orthorhombic Y4Ni3Ga in #25; r²SCAN; second-order elastic constant C44: 34.2 GPa; second-order elastic constant C55: 23.4 GPa; second-order elastic constant C66: 41.2 GPa
LaScMnGe2 in I-4m2; r²SCAN; second-order elastic constant C11: 146 GPa; second-order elastic constant C12: 44.6 GPa; second-order elastic constant C13: 41.7 GPa; second-order elastic constant C33: 145 GPa; second-order elastic constant C44: 55.3 GPa; second-order elastic constant C66: 66.1 GPa
tetragonal AgCu2SbSe4 in #121; r²SCAN; second-order elastic constant C11: 74.1 GPa; second-order elastic constant C12: 52.0 GPa; second-order elastic constant C13: 51.2 GPa; second-order elastic constant C33: 74.2 GPa; second-order elastic constant C44: 24.8 GPa; second-order elastic constant C66: 29.4 GPa
monoclinic FeTh2Se5 in #15; r²SCAN; second-order elastic constant C11: 120 GPa; second-order elastic constant C12: 53.0 GPa; second-order elastic constant C13: 58.6 GPa; second-order elastic constant C22: 86.8 GPa; second-order elastic constant C23: 69.4 GPa; second-order elastic constant C33: 120 GPa